Simulation summary

Y4Pd3Cu in Pmm2 / r2SCAN / ħω_p,a 4.2 eV / Drude plasma frequency along b 5.0 eV / ħω_p,c 3.1 eV
Sr2CuGe3 in Fmmm / r2SCAN / ħω_p,a 1.9 eV / Drude plasma frequency along b 1.4 eV / ħω_p,c 1.8 eV
ScAg3 in Pmmn / r2SCAN / plasma energy ħω_p 4.6 eV / r.m.s. band velocity at the Fermi level 0.57 ×10⁶ m/s / ω_log 13 meV / ħω̄_2 17 meV / product λ⟨ω²⟩ of electron-phonon coupling strength and mean-square phonon energy 58 meV² / energy below which phonons contribute 50% of the EPC constant λ 13 meV
ThRh2B2C in I4/mmm / r2SCAN / plasma energy ħω_p 4.4 eV / r.m.s. band velocity at the Fermi level 0.73 ×10⁶ m/s / Fermi-level density of states g(EF) summed over spin 0.18 per eV per atom / dimensionless electron–phonon coupling (EPC) strength λ 0.26 / electron-phonon coupling parameter for transport 0.26 / phonon energy at which the cumulative transport electron-phonon coupling reaches half its total 20 meV
Ti4PdZn in P4/mmm / r2SCAN / ħω_p,a 3.9 eV / ħω_p,c 2.8 eV
Ti7TaN8 in Fm-3m / r2SCAN / plasma energy ħω_p 7.8 eV / r.m.s. band velocity at the Fermi level 0.74 ×10⁶ m/s / ω_log 29 meV / ħω̄_2 37 meV / product λ⟨ω²⟩ of electron-phonon coupling strength and mean-square phonon energy 1300 meV² / energy below which phonons contribute 50% of the EPC constant λ 25 meV
LaIn3 in Pm-3m / r2SCAN / plasma energy ħω_p 6.0 eV / r.m.s. band velocity at the Fermi level 0.79 ×10⁶ m/s / ω_log 9.5 meV / ħω̄_2 11 meV / product λ⟨ω²⟩ of electron-phonon coupling strength and mean-square phonon energy 70 meV² / energy below which phonons contribute 50% of the EPC constant λ 9.8 meV
Ti5Ge4 in Pnma / PBEsol / plasma energy ħω_p 1.6 eV / r.m.s. band velocity at the Fermi level 0.17 ×10⁶ m/s / ω_log 22 meV / ħω̄_2 26 meV / product λ⟨ω²⟩ of electron-phonon coupling strength and mean-square phonon energy 170 meV² / energy below which phonons contribute 50% of the EPC constant λ 23 meV
Ni2Ga3 in P-3m1 / r2SCAN / plasma energy ħω_p 5.5 eV / r.m.s. band velocity at the Fermi level 0.77 ×10⁶ m/s / Fermi-level density of states g(EF) summed over spin 0.27 per eV per atom / dimensionless electron–phonon coupling (EPC) strength λ 0.18 / electron-phonon coupling parameter for transport 0.19 / phonon energy at which the cumulative transport electron-phonon coupling reaches half its total 20 meV
LuNiGe2 in Cmcm / r2SCAN / plasma energy ħω_p 4.8 eV / r.m.s. band velocity at the Fermi level 0.64 ×10⁶ m/s / Fermi-level density of states g(EF) summed over spin 0.36 per eV per atom / dimensionless electron–phonon coupling (EPC) strength λ 0.51 / electron-phonon coupling parameter for transport 0.52 / phonon energy at which the cumulative transport electron-phonon coupling reaches half its total 12 meV
L10 PtZn / r2SCAN / ħω_p,a 6.8 eV / ħω_p,c 9.0 eV